Formula & Space group & Functional & Calculated band gap with spin-orbit coupling [eV] \\
\hline
Ta2VC3 & C2/m & r2SCAN & 0.00 \\
Sc2GeSb & Cmcm, No. 63 & r2SCAN & 0.00 \\
Ni-Pt compound Ni5Pt6 & P1, No. 1 & r2SCAN & 0.00 \\
bismuth monotelluride (BiTe) & P-3m1, No. 164 & HSE06 & 0.00 \\
Pt4Au2Si7 (platinum gold silicide) & C2/m, No. 12 & r2SCAN & 0.00 \\
Rb4Cd3SnBr12 & Im-3m & r2SCAN+rVV10 & 1.65 \\